## V4MoS8 (space group P63/mmc)
r²SCAN results
DOS(EF): 0.068 per eV per atom

## Sc5Ru4Hg (space group P4/mmm)
r²SCAN results
DOS(EF): 0.58 per eV per atom

## Pt5 Si3 Zr2 (space group Cmc21, no. 36)
r²SCAN results
DOS(EF): 0.36 per eV per atom

## D022 TaNi3 (space group I4/mmm, no. 139)
r²SCAN results
DOS(EF): 0.36 per eV per atom